r²SCAN+rVV10 gives Ba3GeS5 (I4/mcm) a conduction-band effective mass parallel to the ab plane of 0.58 mₑ and an electron effective mass along [001] of 0.68 mₑ.

r2SCAN meta-GGA gives Pt3Cd2O8 (#166) a conduction-band effective mass parallel to the ab plane of 1.2 mₑ and an electron effective mass along [001] of 1.3 mₑ.